Calculated properties

compound  space group  case  method  remark  result  lab value
Sr2In7  P-3m1  -  r2SCAN  -  unscreened plasma energy of free electrons 4.74 eV; least unscreened plasma energy over polarisations 3.45 eV; lowest plasmon 10.96 eV; plasmonic quality −ε1/ε2 at 633 nm 0.68; sunlight absorbed by an opaque piece 30 %; daylight through a 10 nm film 22 %  -
ε-GaSe (0001)/Si (111), fit 2  -  -  r²SCAN+rVV10  -  shortest distance across 2.72 Å  -
rhombohedral SrSn4Se8  #166  -  r²SCAN+rVV10  -  vibrational free energy (50 K) 21 meV/atom; vibrational free energy (100 K) 14 meV/atom; vibrational free energy (200 K) -13 meV/atom; vibrational free energy (298 K) -51 meV/atom; vibrational free energy (600 K) -213 meV/atom; vibrational free energy (1000 K) -488 meV/atom  -
rhombohedral BiSbTeSe2  #160  structure relaxed with r2SCAN+rVV10  r²SCAN+rVV10 with independent particles and G0W0's gap  at long wavelengths  refractive index 4.71; birefringence 0.368  -
orthorhombic manganese orthosilicate  #70  -  HSE06  -  largest atomic moment 4.15 μB; magnetisation 0.00 T; lead of parallel spins over the best other order -42 meV per magnetic atom  Mn2SiO4 (tephroite, Pnma): ordered moment = 2.56 μB (single crystal, for Mn, 20 K, M1 site, antiferromagnetic component, in applied magnetic field, polarized neutron diffraction)
glassy HfSiMgOx (Hf:Si:Mg = 51:33:16)  -  -  r2SCAN  a learned potential made the glass  static dielectric constant 11.725  -
beta-MgCl2  P-3m1  -  r²SCAN+rVV10  -  mean Bader basin volume (Mg) 5.4 Å³; mean Bader basin volume (Cl) 30.4 Å³  -
orthorhombic Pd4InSb3  #44  -  r2SCAN  -  bulk modulus 116 GPa  -
orthorhombic CaHfF6  #67  -  r2SCAN  has imaginary modes; without LO-TO splitting  highest zone-center phonon frequency 604 cm⁻¹  -
LiCeBr5  C2/c  -  r²SCAN+rVV10 shifted to the HSE06 gap  -  refractive index at 589 nm (at 55° from a) 2.19; refractive index at 589 nm (along b) 2.27; refractive index at 589 nm (at 28° from c) 2.31  -
SiGeS2Se2  P-3m1  -  r²SCAN+rVV10  -  lowest optical phonon at the zone centre (negative if imaginary) 38.19 cm⁻¹  -
bct indium  -  -  rVV10  -  bulk modulus 34 GPa  bulk modulus = 39.3 GPa (298 K)
orthorhombic BaSr10Ca2  #69  -  r2SCAN  -  field gradient Vzz (Ba) -0.68 ×10²¹ V/m²; field gradient's asymmetry (Ba) 0.15; quadrupole coupling size (Ba) 3.90 MHz; highest NQR line (Ba) 1.96 MHz; field gradient Vzz (Ca) -1.27 ×10²¹ V/m²; field gradient's asymmetry (Ca) 0.09  -
trigonal Co2In2Ge  #164  -  SevenNet-0 (machine-learned potential)  -  elastic constant C44 29.58 GPa; Poisson's ratio (Hill average) 0.417; longitudinal speed of sound in a polycrystal 4.034 km/s; transverse speed of sound in a polycrystal 1.523 km/s; elastic Debye temperature 202.8 K  -
tetragonal Ba2TiSnO6  #123  -  r2SCAN  -  mean electron effective mass 0.39 electron masses  -
InP/In0.75Ga0.25As heterojunction (substrate: InP0.875Sb0.125(001))  -  -  HSE06 + SOC  -  electron barrier from the first layer into the second -0.442 eV; hole barrier from the first layer into the second -0.372 eV; calculated first layer's gap 1.240 eV; calculated second layer's gap 0.426 eV  -
Ca12Rh5  I4/m  -  r2SCAN  -  reflectance (450 nm) 52 %; reflectance (550 nm) 51 %; reflectance (633 nm) 53 %; reflectance (650 nm) 55 %  -
skutterudite Sn3Ir2Se3  -  -  r2SCAN  -  gap slope with pressure 22.1 meV/GPa; calculated gap slope with log volume -2.30 eV; calculated least direct gap slope with log volume -2.30 eV; hydrostatic bulk modulus 104 GPa  -
monoclinic SrBi2IrO6  #14  -  r2SCAN  -  mean electron effective mass 7.80 electron masses  -
MnAuF6  R-3  -  r²SCAN+rVV10  -  net magnetic moment 0.25 μB per atom  -
Mg2HfO4  C2/m  -  HSE06+BSE  -  refractive index at 589 nm with excitons 1.911  -
triclinic MnGa2TeSe3  #1  absolute temperature 600 K  r²SCAN+rVV10  -  lattice thermal conductivity 2.5 W/(m K); isotopically pure lattice thermal conductivity 2.5 W/(m K); lattice thermal conductivity in 100 nm grains 1.7 W/(m K); lattice thermal diffusivity 1.6 mm²/s; isochoric heat capacity 1.56 MJ/(m³ K); heat capacity weighted anharmonic linewidth percent of frequency 2.3  -
monoclinic Ca2Sb2S5  #14  S on the Sb site (SSb), Wyckoff position 4e at (0.38, 0.66, 0.95)  HSE06  -  transition level above valence band (+1/-1) 0.88 eV; transition level below conduction band (+1/-1) 1.26 eV  -
trigonal InAl5Sb6  #156  neutral Al self-interstitial (Al_i), supercell of 48 atoms  HSE06  -  calculated widest gap near the Fermi level 0.521 eV; calculated gap between filled and empty levels 0.000 eV  -
rhombohedral barium titanate  -  -  evGW0@r²SCAN  -  calculated band gap 4.35 eV  BaTiO3 (perovskite, P4mm): band gap = 3.3 eV (approximate)
CuNi5S8  F-43m  -  r2SCAN  -  net magnetic moment 0.08 μB per atom  -
monoclinic Ba2VI6  #14  -  r²SCAN+U+rVV10  -  mean Bader charge (Ba) 1.52 e; mean Bader charge (V) 1.22 e; mean Bader charge (I) -0.71 e  -
orthorhombic Sc2Ni2Zn  #71  -  r2SCAN  -  calculated band gap 0.00 eV  -
tetragonal NbMn4P2  #136  (100) face, film 10.0 angstroms in thickness  PBEsol  doubtful  work function 4.19 eV  -
PbO2  P21/m  -  r²SCAN+rVV10  -  mean Bader basin volume (Pb) 22.7 Å³; mean Bader basin volume (O) 14.0 Å³  -
Ti2Pd5Pt5  C2/m  -  r2SCAN  -  reflectance (450 nm) 68 %; reflectance (550 nm) 66 %; reflectance (633 nm) 65 %; reflectance (650 nm) 65 %  -
AlBN2  P-4m2  -  DD-r²SCANH  -  calculated widest gap near the Fermi level 4.749 eV; calculated gap between filled and empty levels 4.749 eV  -